Computed values

Formula; Symmetry; Case; Functional; Result
BaLa2CoS5 (001) surface; No. 140; terminated by half a layer of S, with La2S beneath, from the bulk band edges; HSE06; valence band maximum below the vacuum level 6.52 eV
InGaAlSb3; No. 44; -; HSE06; "calculated smallest direct band-gap energy E_g,dir 0.95 eV; calculated band gap including spin-orbit coupling 0.71 eV; calculated smallest same-k valence-to-conduction gap with SOC 0.71 eV"
CrPt5; Pm; +2.4% uniaxial strain along [010]; r2SCAN; "average DOS within approximately ±0.4 eV of the Fermi level 1.086 states/eV per atom; maximum local spin moment 3.161 μB"
Ge2Si7C; No. 44; -; PBEsol; elastic Debye temperature θ_D 543.1 K
Sr2TaNbO6; P4/mmm; neutral O vacancy (next to 1 Nb and 1 Ta), 30-atom cell; OFR2; average DOS within approximately ±0.4 eV of the Fermi level 0.252 states/eV per atom
orthorhombic Sb2Se3; No. 62; substitutional H impurity at the Se site (H_Se), site 4c at 0.37 0.25 0.55; DD-RSH-CAM; "trap level E_t − E_v (-/+) 1.11 eV; trap depth E_c − E_t (-/+) 0.27 eV"
rock-salt PbTe; Fm-3m; +3.6% uniaxial strain along [111]; LDA; frequency of the lowest Γ-point optical mode (negative values denote imaginary frequencies) 35.91 cm⁻¹
half-Heusler ZrNiSn; F-43m; -; r2SCAN; "Zr-projected ⟨ω_ph⟩ 176 cm⁻¹; Ni-projected ⟨ω_ph⟩ 200 cm⁻¹; Sn-projected ⟨ω_ph⟩ 149 cm⁻¹"